crystal, symmetry, theory, average Drude plasma frequency [eV]
CsCu4P2, Cmmm, "r2SCAN, from the Fermi surface", 4.07
Mn2FeNi, P4/mmm, "r2SCAN, from the Fermi surface", 3.56
ordered Ba0.5Sr0.5Pt, P-6m2, "r2SCAN+rVV10, from the Fermi surface", 1.65
Lu5Pt3, P63/mcm, "r2SCAN, from the Fermi surface", 2.84
Chevrel-phase AgMo6S8, -, "r2SCAN+rVV10, from the Fermi surface", 1.74
TiFeP, Pnma, "r2SCAN, from the Fermi surface", 2.19
YPt2, Cmcm, "r2SCAN, from the Fermi surface", 4.98
Mo5SiP2, I4/mcm, "r2SCAN, from the Fermi surface", 3.87
ZrCoSn, P-62m, "r2SCAN+rVV10, from the Fermi surface", 1.79
Sc4CI4Cl, C2/m, "r2SCAN+rVV10, from the Fermi surface", 1.62
Mn5Si3-type Y5Si3, -, "r2SCAN, from the Fermi surface", 1.69
Mo3P (trimolybdenum phosphide), I-42m, "r2SCAN, from the Fermi surface", 2.62
TiW2NiB3, Cmc21, "r2SCAN+rVV10, from the Fermi surface", 3.30
MoMn2B4, Immm, "r2SCAN, from the Fermi surface", 4.59
K3Au4Zn5, P-3m1, "r2SCAN+rVV10, from the Fermi surface", 5.05
CaPd2Ge2, I4/mmm, "r2SCAN, from the Fermi surface", 5.47
HfSiTe (hafnium silicon telluride), P4/nmm, "r2SCAN+rVV10, from the Fermi surface", 3.68
Fe3AlH, Pm-3m, "r2SCAN, from the Fermi surface", 5.31
KPd3Bi4, P-3m1, "r2SCAN+rVV10, from the Fermi surface", 4.03
Ti2Mn3NiC, P4/mmm, "r2SCAN, from the Fermi surface", 3.28
Y2TcRuSi2, Pmn21, "r2SCAN, from the Fermi surface", 2.72
Pt2Cu7Al7, C2/m, "r2SCAN, from the Fermi surface", 4.68
Y2Zn6Ge3, P-62m, "r2SCAN+rVV10, from the Fermi surface", 2.24
Ca2ZnGa2, Cmcm, "r2SCAN+rVV10, from the Fermi surface", 4.39
Nb9S, Amm2, "r2SCAN, from the Fermi surface", 4.84
ZrNi4P2, P42/mnm, "r2SCAN+rVV10, from the Fermi surface", 3.35
Sc2NiB2, Cmmm, "r2SCAN, from the Fermi surface", 4.71
Ca2CuZn, Pmma, "r2SCAN+rVV10, from the Fermi surface", 4.22
Ti4Rh3, R-3, "r2SCAN, from the Fermi surface", 2.85
Zr2SiSb3, P21/m, "PBEsol, from the Fermi surface", 2.87